Simulation summary

| Formula | Space group | Functional | Result |
|---|---|---|---|
| BGaNP | P3m1 | MACE-MPA-0 (machine-learned potential) | conventional cell volume (Z = 1) 48.67 Å³ |
| LuHgHf2N2 | P63/mmc | r²SCAN | conventional cell volume (Z = 2) 184.8 Å³ |